DFT results

Crystal & Symmetry & Theory & Remark & Result \\
\hline
Sb4B3N3 & P321 & r²SCAN & - & net magnetic moment 0.00 μB/formula unit \\
trigonal CoRuAcO$_6$ & P-31m, No. 162 & r²SCAN & another spin order may be lower & total magnetic moment per formula unit 4.00 Bohr magnetons \\
orthorhombic NiSnBO$_4$ & Cmce, No. 64 & PBE+U & - & magnetic moment per formula unit 0.00 μB \\
tetragonal Au$_2$La$_4$O$_9$ & P-42$_1$c, No. 114 & r²SCAN & - & net moment per formula unit 0.00 μB \\
TlMo3Se3 & P63/m & r2SCAN+rVV10 & - & total spin moment 0.00 μB per formula unit \\
orthorhombic Ru$_2$MgTe$_5$ & Pnnm, No. 58 & r2SCAN+rVV10 & - & magnetic moment 0.00 μB/formula unit \\
RuRhNi & P3m1 & PBE & doubtful & net moment per formula unit 0.34 μB \\
monoclinic MnSe$_2$O$_6$ & P2$_1$/c, No. 14 & r2SCANh & - & net magnetic moment 3.00 μB per formula unit \\
trigonal Ac$_4$O$_5$Te & P-3m1, No. 164 & r²SCAN & - & total magnetic moment 0.00 μB per formula unit \\
Ga(SO$_4$)F & C2/m, no. 12 & r2SCAN+rVV10 & - & magnetic moment per formula unit 0.00 μB \\
rhombohedral InGeSe & R-3m, No. 166 & r²SCAN & - & total magnetic moment 0.00 μB per formula unit \\
GeNbTe & Immm & r²SCAN & - & total spin moment 0.00 μB/formula unit \\
rhombohedral Ti$_2$LaNaO$_6$ & R32, No. 155 & HSE06 & - & total magnetic moment per formula unit 0.00 Bohr magnetons \\
YTa2N4 & Cmcm & r²SCAN & - & total magnetic moment 0.00 μB per formula unit \\
triclinic GaMnSr$_2$O$_5$ & P1, No. 1 & r²SCAN & - & magnetic moment 0.00 μB per formula unit \\
TlCrOF3 & P21 & PBE+U & another spin order may be lower & net moment 2.00 μB/formula unit \\